With r2SCAN+U, we obtain for Cu2InCrO4 [P-3m1] a unit cell volume (Z = 1) of 98.40 Å³.